First-principles data

| Crystal | Space group | Theory | Remark | Result |
|---|---|---|---|---|
| amorphous SiC:H (35 at.% Si, 32 at.% C and 33 at.% H, mass density 1.834 g cm⁻³) | - | r2SCAN+rVV10 | a learned potential made the glass | Young's modulus 82.070 GPa; mean bond length 1.895 Å; formation energy 0.043 eV/atom; pressure -1.782 GPa |
| amorphous Si74N26 at 2.509 g/cm³ | - | r2SCAN+rVV10 | a learned potential made the glass | Young's modulus 142.464 GPa; mean coordination 3.723; mean bond length 2.113 Å; formation energy -0.277 eV/atom; pressure -1.269 GPa |
| amorphous SiCNO (atomic ratio Si:C:N:O = 22:54:14:10, mass density 2.592 g cm⁻³) | - | r2SCAN+rVV10 | a learned potential made the glass | Young's modulus 228 GPa; mean coordination 3.19; mean bond length 1.621 Å; formation energy -0.311 eV/atom; pressure -2.0 GPa |
| amorphous Si90H10 at 2.313 g/cm³ | - | r2SCAN+rVV10 | a learned potential made the glass | Young's modulus 105.154 GPa; mean coordination 4.005; mean bond length 2.340 Å; formation energy 0.254 eV/atom; pressure 2.384 GPa |
| amorphous SiB:H (10 at.% Si, 78 at.% B and 12 at.% H, mass density 1.685 g cm⁻³) | - | r2SCAN+rVV10 | a learned potential made the glass | Young's modulus 110.448 GPa; mean coordination 5.517; mean bond length 1.839 Å; formation energy 0.267 eV/atom; pressure -3.262 GPa |
| amorphous BCN (atomic ratio B:C:N = 45:40:15, mass density 2.790 g cm⁻³) | - | r2SCAN+rVV10 | a learned potential made the glass | Young's modulus 414.464 GPa; mean coordination 3.776; mean bond length 1.568 Å; formation energy 0.025 eV/atom; pressure 8.976 GPa |
| Y$_2$Pt$_3$GaSi$_4$ | #115 | r²SCAN | - | Young's modulus 110 GPa; Poisson ratio 0.38; density 9.11 g/cm³; hydrostatic bulk modulus 147 GPa; universal anisotropy index 0.50 |
| amorphous SiCO (atomic ratio Si:C:O = 68:22:10, mass density 2.239 g cm⁻³) | - | r2SCAN+rVV10 | a learned potential made the glass | Young's modulus 121.794 GPa; mean bond length 2.099 Å; formation energy -0.126 eV/atom; pressure -6.253 GPa |
| Cs$_6$Pb$_5$InBr$_{18}$ | #2 | r2SCAN+rVV10 | - | Young's modulus 18 GPa |
| Sn$_2$(OH)Cl$_2$F$_3$ | #1 | r2SCAN+rVV10 | - | Young's modulus 40 GPa |
| amorphous B70Si30 oxide | - | r2SCAN+rVV10 | a learned potential made the glass | Young's modulus 32.4 GPa; mean coordination of the cations 3.30; mean bond length 1.458 Å; formation energy -2.66 eV/atom |
| amorphous Si:H (57 at.% Si and 43 at.% H, mass density 2.102 g cm⁻³) | - | r2SCAN+rVV10 | a learned potential made the glass | Young's modulus 78.287 GPa; mean coordination 4.006; mean bond length 2.314 Å; formation energy 0.211 eV/atom; pressure 6.118 GPa |
| amorphous BCN:H (40 at.% B, 26 at.% C, 29 at.% N and 5 at.% H, mass density 2.965 g cm⁻³) | - | r2SCAN+rVV10 | a learned potential made the glass | Young's modulus 484 GPa; mean coordination 3.75; mean bond length 1.555 Å; formation energy -0.271 eV/atom; pressure 15 GPa |